Calculated properties

1. tetragonal MgAu3 [I4/mmm, tetragonal]: r²SCAN compression modulus 127 GPa
2. tetragonal TaRhCo2 [P4/mmm, tetragonal]: PBE compression modulus 250 GPa